First-principles data

r2SCAN+rVV10 predicts that Rb$_{3}$Mg$_{2}$Cl$_{7}$ in I4/mmm, #139 has a unit cell volume of 639.4 Å³ and a number of atoms in the cell of 24.
r2SCAN+rVV10 gives Al$_{4}$CS$_{4}$ in Cmc2$_{1}$, #36 a cell volume V of 705.8 Å³ and a number of formula units Z of 4.
DFT-PBEsol predicts that ordered ScSb$_{0.75}$P$_{0.25}$ in Pm$\bar{3}$m, #221 has a cell volume of 183.4 Å³ and a number of atoms in the cell of 8.
r2SCAN+rVV10 gives Bi$_{2}$PtO$_{6}$ in P2$_{1}$2$_{1}$2$_{1}$, #19 a conventional cell volume (36 atoms) of 497.5 Å³ and a volume per atom of 13.82 Å³.
DFT-PBEsol gives Zr$_{2}$V$_{2}$WRe in C2/m, #12 a unit cell volume (Z = 2) of 201.4 Å³ and a volume per atom of 16.78 Å³.
DFT-HSE06 gives SnPbGe4 in Imm2 a unit cell volume of 330.1 Å³, a number of atoms in the cell of 12 and a volume per atom of 27.51 Å³.
DFT-PBEsol gives RaVF$_{6}$ in R$\bar{3}$m, #166 a cell volume (hexagonal axes) of 350.4 Å³, a number of formula units Z of 3 and a volume per atom of 14.60 Å³.
DFT-r2SCAN predicts that K$_{3}$Cd$_{2}$PtO$_{6}$ in C2/m, #12 has a cell volume V (24 atoms) of 345.8 Å³ and a volume per atom of 14.41 Å³.
DFT-r2SCAN predicts that TiNi$_{5}$As in P4/mmm, #123 has a unit-cell volume (Z = 1) of 85.76 Å³ and a volume per atom of 12.25 Å³.
DFT-PBEsol gives BeCdGe$_{2}$Bi$_{4}$ in I$\bar{4}$, #82 a unit cell volume (16 atoms) of 493.3 Å³.
DFT-PBEsol predicts that TaGe in P-6m2 has a unit cell volume of 32.95 Å³, a number of formula units Z of 1 and a volume per atom of 16.48 Å³.
DFT-PBE predicts that ordered Si$_{0.5}$Ge$_{0.5}$ in P6$_{3}$/mmc, #194 has a cell volume V of 73.46 Å³ and a number of atoms in the cell of 4.
HSE12s predicts that Zr$_{3}$Co in Cmcm, #63 has a cell volume V (16 atoms) of 319.7 Å³ and a volume per atom of 19.98 Å³.
DFT-r2SCAN predicts that NaSrGaTeO$_{6}$ in I$\bar{4}$, #82 has a volume of the unit cell of 230.2 Å³ and a number of atoms in the cell of 20.
MACE-MPA-0 (machine-learned potential) gives CoPd in P$\bar{6}$m2, #187 a conventional cell volume (Z = 1) of 26.89 Å³ and a volume per atom of 13.45 Å³.
DFT-r2SCAN predicts that BaSr$_{2}$V$_{2}$O$_{8}$ in R$\bar{3}$m, #166 has a unit cell volume (hexagonal axes) of 566.3 Å³, a number of formula units Z of 3 and a volume per atom of 14.52 Å³.
PET-MAD (a learned potential that was trained on r2SCAN), at its own relaxed structure and not DFT's predicts that monoclinic lanthanum phosphate has a cell volume of 307.9 Å³ and a number of atoms in the cell of 24.
DFT-HSE06 predicts that Rh$_{3}$AgCu$_{2}$Al$_{2}$ in Pmmm, #47 has a cell volume of 107.3 Å³ and a number of atoms in the cell of 8.
rigid-ion Morse (force field) gives GeSi$_{3}$O$_{8}$ in C2, #5 a unit cell volume of 347.7 Å³ and a number of formula units Z of 2.
mBEEF predicts that WMn$_{2}$Si in Fm$\bar{3}$m, #225 has a cell volume V (Z = 4) of 185.0 Å³ and a volume per atom of 11.56 Å³.
DFT-PBEsol gives ScNi$_{4}$Li in F$\bar{4}$3m, #216 a cell volume V (Z = 4) of 297.8 Å³.
PET-MAD-S 1.6 (machine-learned potential) gives Cs$_{2}$SiF$_{2}$Br$_{2}$Cl$_{2}$ in Fmmm, #69 a volume of the conventional unit cell (36 atoms) of 1081 Å³ and a volume per atom of 30.03 Å³.
PET-OMat-S (machine-learned potential) predicts that Ga$_{5}$AlAs$_{6}$ in Pm, #6 has a volume of the unit cell (Z = 1) of 285.3 Å³.
r2SCAN+D3(BJ)-ATM gives C10H8N2S in P-1 a unit cell volume of 427.4 Å³ and a number of formula units Z of 2.